Simulation summary

PET-OMat-S (machine-learned potential) predicts that MgZrRu4 (F-43m) has a unit cell volume (24 atoms) of 390.4 Å³ and a volume per atom of 16.26 Å³.
PBE predicts that cubic Cs2SnBr6 has a cell volume (Z = 4) of 1426 Å³.
PET-MAD-S 1.6 (machine-learned potential) predicts that Cd3Pb3Se2Te4 (P3m1, #156) has a unit cell volume of 460.9 Å³ and a number of atoms in the cell of 12.
OFR2 gives B8 MgTe a unit cell volume of 101.9 Å³ and a number of formula units Z of 2.
PBEsol gives NbFe3 (Fm-3m, #225) a cell volume V (16 atoms) of 198.5 Å³.
r2SCAN-L gives MgScPtCu (F-43m, #216) a unit cell volume (16 atoms) of 263.3 Å³.
r2SCAN gives ZnIn2GeN4 (Pna21, #33) a unit-cell volume (Z = 4) of 427.8 Å³.
r2SCAN+rVV10 gives RbHgF3 (P63/mmc) a conventional cell volume (10 atoms) of 188.9 Å³ and a volume per atom of 18.89 Å³.
PBEsol predicts that tetragonal PbTiO3 (P4mm) has a unit cell volume of 62.93 Å³, a number of formula units Z of 1 and a volume per atom of 12.59 Å³.
optB88-vdW predicts that Zn5Hg2SeTe6 (Imm2, #44) has a unit cell volume of 865.3 Å³ and a number of formula units Z of 2.
PBE gives Hf2Ir5Cu (P4/mmm, #123) a unit cell volume (16 atoms) of 247.0 Å³.
HSE06 gives CsLi2Cl2I (P21/m, #11) a unit cell volume of 397.8 Å³, a number of atoms in the cell of 12 and a volume per atom of 33.15 Å³.
r2SCAN gives RbBiF4 (R-3m) a volume of the conventional unit cell (hexagonal axes) of 329.0 Å³ and a number of atoms in the cell of 18.
PBE predicts that Cd3B2Sn3C2 (P-6m2, #187) has a unit-cell volume of 183.6 Å³ and a number of formula units Z of 1.
SCAN+rVV10 gives SrHOI (P63mc, #186) a unit-cell volume of 178.8 Å³ and a number of formula units Z of 2.
r2SCAN gives MgMnSe2 (P4/mmm, #123) (remark: not the ground state) a volume of the unit cell of 245.2 Å³ and a number of formula units Z of 3.
rev-vdW-DF2 predicts that xenotime YbPO4 has a volume of the unit cell (24 atoms) of 283.9 Å³ and a volume per atom of 11.83 Å³.
PET-OMAD-S (machine-learned potential) gives YScSb2 (P4/mmm, #123) a unit cell volume (Z = 1) of 106.6 Å³.
r2SCAN gives CaTiIr2 (P4/mmm) a unit-cell volume (Z = 1) of 68.26 Å³.
PBEsol gives Mn2Fe3 (Fmmm) a volume of the conventional unit cell (Z = 4) of 214.6 Å³.
r2SCAN gives Ca2La5Si2 (Cmce) a unit cell volume (36 atoms) of 1283 Å³ and a volume per atom of 35.64 Å³.
PBEsol predicts that TiV2Mo (Fm-3m, #225) has a cell volume (16 atoms) of 227.6 Å³ and a volume per atom of 14.22 Å³.
rev-vdW-DF2 predicts that HfZrO4 (Cmmm, #65) has a unit cell volume of 151.5 Å³ and a number of atoms in the cell of 12.
r2SCAN predicts that Ti3Pt5 (P4/mmm, #123) has a conventional cell volume of 125.0 Å³ and a number of formula units Z of 1.
r2SCAN predicts that SnPb5S3Te2Se (Cm) has a unit cell volume (24 atoms) of 712.3 Å³.
PBEsol gives Ta2MoN3 (P-62m, #189) a unit cell volume (6 atoms) of 66.12 Å³.
PBEsol predicts that rhombohedral CdTiO3 has a unit cell volume (hexagonal axes) of 353.3 Å³, a number of atoms in the cell of 30 and a volume per atom of 11.78 Å³.
vdW-DF2 gives Ti2GaN MAX phase a unit cell volume of 111.1 Å³ and a number of formula units Z of 2.
HSE12s gives Zr3TiTa6Si8 (P1) a unit cell volume of 290.7 Å³ and a number of formula units Z of 1.
LDA predicts that CaNi5 (P6/mmm, #191) (remark: doubtful) has a unit-cell volume (6 atoms) of 75.50 Å³.
r2SCAN gives ThMoTe2O9 (C2/c, #15) a conventional cell volume (104 atoms) of 1561 Å³.
r2SCAN+rVV10 predicts that TlH2N (P21/m, #11) has a volume of the conventional unit cell (Z = 2) of 105.8 Å³.